Computed values

Nb5GaB2 (space group I4/mcm, tetragonal)
functional: DFT-r2SCAN
V_zz(Ga): 0.99 ×10²¹ V/m²
EFG asymmetry parameter η at the Ga site: 0.00
magnitude of the Ga quadrupole coupling constant: 4.11 MHz
highest-frequency Ga NQR line: 2.06 MHz
V_zz(B): 0.58 ×10²¹ V/m²
EFG asymmetry parameter η at the B site: 0.18

Ce2NiSe4 (space group P21/m, monoclinic)
functional: DFT-r2SCAN
V_zz(Ni): -6.26 ×10²¹ V/m²
EFG asymmetry parameter η at the Ni site: 0.62
magnitude of the Ni quadrupole coupling constant: 24.5 MHz
highest-frequency Ni NQR line: 13.0 MHz

SnN2I2 (space group C2/m, monoclinic)
functional: r2SCAN+rVV10
V_zz(I): 2.55 ×10²¹ V/m²
EFG asymmetry parameter η at the I site: 0.10
magnitude of the I quadrupole coupling constant: 42.4 MHz
highest-frequency I NQR line: 12.7 MHz

La2NiPt3As4 (space group P-4m2)
functional: DFT-r2SCAN
V_zz(La): 1.15 ×10²¹ V/m²
EFG asymmetry parameter η at the La site: 0.12
magnitude of the La quadrupole coupling constant: 5.73 MHz
highest-frequency La NQR line: 1.23 MHz
V_zz(Ni): 0.51 ×10²¹ V/m²
EFG asymmetry parameter η at the Ni site: 0.00

Pd7InBi2Sb2 (space group C2/m, monoclinic)
functional: DFT-r2SCAN
V_zz(Bi): -20.8 ×10²¹ V/m²
EFG asymmetry parameter η at the Bi site: 0.05
magnitude of the Bi quadrupole coupling constant: 212 MHz
highest-frequency Bi NQR line: 35.3 MHz
V_zz(Sb): -16.4 ×10²¹ V/m²
EFG asymmetry parameter η at the Sb site: 0.03

ZrPt9Al2 (space group P4/mmm, tetragonal)
functional: DFT-r2SCAN
V_zz(Zr): 0.20 ×10²¹ V/m²
EFG asymmetry parameter η at the Zr site: 0.00
magnitude of the Zr quadrupole coupling constant: 0.852 MHz
highest-frequency Zr NQR line: 0.256 MHz
V_zz(Al): -0.04 ×10²¹ V/m²
EFG asymmetry parameter η at the Al site: 0.00

HfTe3O8 (space group Ia-3, cubic)
functional: DFT-r2SCAN
V_zz(Hf): -0.55 ×10²¹ V/m²
EFG asymmetry parameter η at the Hf site: 0.00
magnitude of the Hf quadrupole coupling constant: 45.2 MHz
highest-frequency Hf NQR line: 9.68 MHz
V_zz(Te): -51.2 ×10²¹ V/m²
EFG asymmetry parameter η at the Te site: 0.52

PdAgZn2 (space group P4/mmm, tetragonal)
functional: DFT-r2SCAN
V_zz(Pd): 2.06 ×10²¹ V/m²
EFG asymmetry parameter η at the Pd site: 0.00
magnitude of the Pd quadrupole coupling constant: 32.9 MHz
highest-frequency Pd NQR line: 9.87 MHz
V_zz(Ag): -0.79 ×10²¹ V/m²
EFG asymmetry parameter η at the Ag site: 0.00

V2Ni4Pt3 (space group P-1, triclinic)
functional: DFT-r2SCAN
V_zz(V): 1.38 ×10²¹ V/m²
EFG asymmetry parameter η at the V site: 0.75
magnitude of the V quadrupole coupling constant: 1.73 MHz
highest-frequency V NQR line: 0.350 MHz

CoNi6Zn3 (space group P21/m)
functional: DFT-r2SCAN
V_zz(Co): 1.11 ×10²¹ V/m²
EFG asymmetry parameter η at the Co site: 0.79
magnitude of the Co quadrupole coupling constant: 11.3 MHz
highest-frequency Co NQR line: 2.25 MHz

rruffite (Ca2Cu(AsO4)2·2H2O)
functional: r2SCAN+U
V_zz(Ca): 1.49 ×10²¹ V/m²
EFG asymmetry parameter η at the Ca site: 0.57
magnitude of the Ca quadrupole coupling constant: 1.47 MHz
highest-frequency Ca NQR line: 0.304 MHz
V_zz(Cu): -18.6 ×10²¹ V/m²
EFG asymmetry parameter η at the Cu site: 0.22

V2AlC (space group R-3m, rhombohedral)
functional: DFT-r2SCAN
V_zz(V): 0.02 ×10²¹ V/m²
V_zz(Al): -3.85 ×10²¹ V/m²
EFG asymmetry parameter η at the Al site: 0.00
magnitude of the Al quadrupole coupling constant: 13.6 MHz
highest-frequency Al NQR line: 4.09 MHz
V_zz(C): 0.25 ×10²¹ V/m²

In2Pa2S5 (space group Cmce)
functional: r2SCAN+rVV10
V_zz(In): -2.73 ×10²¹ V/m²
EFG asymmetry parameter η at the In site: 0.70
magnitude of the In quadrupole coupling constant: 51.0 MHz
highest-frequency In NQR line: 8.14 MHz

C4H8CrO5 (space group C2/c, monoclinic)
functional: r2SCAN+U+rVV10
V_zz(Cr): -4.06 ×10²¹ V/m²
EFG asymmetry parameter η at the Cr site: 0.56
magnitude of the Cr quadrupole coupling constant: 14.7 MHz
highest-frequency Cr NQR line: 7.74 MHz

Ba2Au5Ga2 (space group P4/mmm)
functional: DFT-r2SCAN
V_zz(Ga): 6.60 ×10²¹ V/m²
EFG asymmetry parameter η at the Ga site: 0.00
magnitude of the Ga quadrupole coupling constant: 27.3 MHz
highest-frequency Ga NQR line: 13.6 MHz

Y12Al7P (space group I4/mcm, tetragonal)
functional: DFT-r2SCAN
V_zz(P): 0.80 ×10²¹ V/m²
EFG asymmetry parameter η at the P site: 0.00

Sr2Au4Ge3As (space group P-4m2)
functional: DFT-r2SCAN
V_zz(Sr): 1.23 ×10²¹ V/m²
EFG asymmetry parameter η at the Sr site: 0.59
magnitude of the Sr quadrupole coupling constant: 9.05 MHz
highest-frequency Sr NQR line: 1.46 MHz
V_zz(As): -7.88 ×10²¹ V/m²
EFG asymmetry parameter η at the As site: 0.00

C12H10CdCl2N2O6 (space group P21/c)
functional: r2SCAN+rVV10
V_zz(Cl): 36.0 ×10²¹ V/m²
EFG asymmetry parameter η at the Cl site: 0.11
magnitude of the Cl quadrupole coupling constant: 71.2 MHz
highest-frequency Cl NQR line: 35.7 MHz

K2InVI6 (space group R3)
functional: r2SCAN+U+rVV10
V_zz(In): 1.01 ×10²¹ V/m²
EFG asymmetry parameter η at the In site: 0.54
magnitude of the In quadrupole coupling constant: 18.9 MHz
highest-frequency In NQR line: 3.07 MHz
V_zz(V): -0.069 ×10²¹ V/m²
EFG asymmetry parameter η at the V site: 0.98

Zr3Pt3ZnIn2 (space group Amm2, orthorhombic)
functional: DFT-r2SCAN
V_zz(Zn): 1.52 ×10²¹ V/m²
EFG asymmetry parameter η at the Zn site: 0.16
magnitude of the Zn quadrupole coupling constant: 4.47 MHz
highest-frequency Zn NQR line: 1.34 MHz
V_zz(In): 7.23 ×10²¹ V/m²
EFG asymmetry parameter η at the In site: 0.51

Sr2Pd4Ga3Sn (space group P-4m2, tetragonal)
functional: DFT-r2SCAN
V_zz(Sr): 1.28 ×10²¹ V/m²
EFG asymmetry parameter η at the Sr site: 0.18
magnitude of the Sr quadrupole coupling constant: 9.44 MHz
highest-frequency Sr NQR line: 1.57 MHz
V_zz(Sn): -11.0 ×10²¹ V/m²
EFG asymmetry parameter η at the Sn site: 0.00

Sc2Co17C2 (space group C2/m)
functional: DFT-r2SCAN
V_zz(Sc): 3.64 ×10²¹ V/m²
EFG asymmetry parameter η at the Sc site: 1
magnitude of the Sc quadrupole coupling constant: 19.3 MHz
highest-frequency Sc NQR line: 3.70 MHz
V_zz(C): -0.27 ×10²¹ V/m²
EFG asymmetry parameter η at the C site: 0.71

Eu2PdAuIn4 (space group Amm2)
functional: DFT-r2SCAN
V_zz(Pd): 4.29 ×10²¹ V/m²
EFG asymmetry parameter η at the Pd site: 0.61
magnitude of the Pd quadrupole coupling constant: 68.5 MHz
highest-frequency Pd NQR line: 19.3 MHz

NaIn2PaTe4 (space group P2/m, monoclinic)
functional: r2SCAN+rVV10
V_zz(Na): -0.22 ×10²¹ V/m²
EFG asymmetry parameter η at the Na site: 0.68
magnitude of the Na quadrupole coupling constant: 0.541 MHz
highest-frequency Na NQR line: 0.291 MHz